Computed values

[r2SCAN meta-GGA] La2SeSF2 (P4mm): vibrational contribution to the free energy at 50 K = 33 meV atom⁻¹, vibrational contribution to the free energy at 100 K = 30 meV atom⁻¹, vibrational contribution to the free energy at 200 K = 12 meV atom⁻¹, vibrational contribution to the free energy at 298 K = -16 meV atom⁻¹, vibrational contribution to the free energy at 600 K = -145 meV atom⁻¹, vibrational contribution to the free energy at 1000 K = -374 meV atom⁻¹
[PET-OMAD-S+D3(BJ) (machine-learned potential)] Cd6SeS3Te2 (C2), +3.6% shear strain between [100] and [010]: lowest zone-center optical phonon frequency (negative if imaginary) = 30.92 cm-1
[LAK] MgSiO3 (C2/m), +2.4% biaxial strain parallel to (001): calculated Eg (direct) = 5.589 eV; vs experimental value: unstrained MgSiO3 (enstatite, Pbca): band gap = 8.8 eV (300 K, normal-incidence specular reflectance)
[r2SCAN+rVV10] Pbcm PbO(100) with a Fm-3m Cu(110) overlayer: shortest interatomic distance across the interface = 2.65 Å, interface dipole = 1.22 eV
[r2SCAN+rVV10] Ru(10-10)–1L-MoTe2 interface: unrelaxed work of adhesion = 1.82 J/m², interfacial spacing = 2.24 Å, WF of the contact = 4.83 eV, change in E_vac after adding the 2D layer = -0.457 eV
[r2SCAN with HSE06 band edges] lithium aluminum nitride Li3AlN2 (Ia-3), N_i: number of unpaired electrons (q = +2) = 1, number of unpaired electrons (q = 0) = 1, number of unpaired electrons (q = -1) = 0.00
[r2SCAN+U] magnesium cobalt vanadium oxide Mg6CoVO8 (P4/mmm): bulk modulus = 172 GPa
[r2SCAN meta-GGA] SrCaPd2 intermetallic (P4/mmm): electric field gradient (EFG) Vzz at strontium nuclei = -1.46 ×10²¹ V/m², EFG asymmetry parameter η at the Sr site = 0.00, magnitude of e²qQ/h at the Sr site = 10.8 MHz, highest zero-field quadrupole resonance frequency of the Sr nuclei = 1.79 MHz, electric field gradient (EFG) Vzz at calcium nuclei = 1.12 ×10²¹ V/m², EFG asymmetry parameter η at the Ca site = 0.00
[HSE06 hybrid DFT] AgSnF6 (P-1): calculated minimum direct band gap = 2.97 eV, calculated energy gap including spin-orbit interaction = 2.87 eV
[MACE-MPA-0 (machine-learned potential)] HfV2Rh9 intermetallic (P-3m1) (remark: without LO-TO splitting): highest Γ-point phonon frequency = 234 cm-1
[r2SCAN+rVV10 with HSE06 band edges] I4/mmm Bi2O2Te(112) covered by Cm ScAl3N4(010) [wurtzite (11-20)]: VBO (ScAl3N4 relative to Bi2O2Te) = -1.65 eV
[PBEsol+DMFT] iridium nickel indium boride IrNi2InB (P4/mmm): long-time d-shell moment in the paramagnet (maximum over sites) = 0.084 Bohr magnetons, largest unscreened (instantaneous) d-shell local moment = 0.998 Bohr magnetons, ratio of the quasiparticle effective mass to the band mass = 1.230